Calculated properties

We ran r2SCAN meta-GGA on BaGe<sub>2</sub>F<sub>6</sub> (C2/c, monoclinic) and found that its electrons per atom (filled shells, F 2p) is 5.7 and its band centre from the valence band top (filled shells, F 2p) is -3.91 eV.
When chalcopyrite Ga<sub>2</sub>AsP is calculated with r2SCAN meta-GGA, the rms displacement at 298 K (Ga, c) is 0.087 Å, the rms displacement at 298 K (Ga, perpendicular to c) is 0.087 Å, the rms displacement at 298 K (As, c) is 0.081 Å, the rms displacement at 298 K (As, perpendicular to c) is 0.081 Å, the rms displacement at 298 K (P, c) is 0.080 Å and the rms displacement at 298 K (P, perpendicular to c) is 0.081 Å.
When C<sub>18</sub>H<sub>14</sub>ClNO<sub>3</sub> (P2<sub>1</sub>, monoclinic) is calculated with r2SCAN+rVV10, the electrons per atom (filled shells, C 2p) is 2.7, the band centre from the valence band top (filled shells, C 2p) is -4.93 eV, the electrons per atom (filled shells, H 1s) is 0.7, the band centre from the valence band top (filled shells, H 1s) is -5.51 eV, the electrons per atom (filled shells, O 2p) is 4.5 and the band centre from the valence band top (filled shells, O 2p) is -3.91 eV.
We ran r2SCAN meta-GGA on MAX-phase Ti<sub>2</sub>GaN and found that its states at the Fermi level is 0.41 per eV per atom.
When BaMgCdAs2 (P4/nmm) is calculated with HSE06+D3, the volume is 24 Å³/atom.
When La<sub>2</sub>Sc<sub>4</sub>As<sub>2</sub>S (Cm, monoclinic) is calculated with SevenNet-l3i5 (machine-learned potential), the transverse speed of sound in a polycrystal is 2.215 km/s and the elastic Debye temperature is 255.7 K.
We ran r2SCAN meta-GGA on LaInZnSn (Pmmm, orthorhombic) and found that its volume is 25 Å³/atom.
When Ce<sub>2</sub>SbBr<sub>2</sub> (P-3m1, trigonal) is calculated with r2SCAN+rVV10, the nearest neighbours (Ce–Br) is 3.08 Å and the nearest neighbours (Ce–Sb) is 3.15 Å.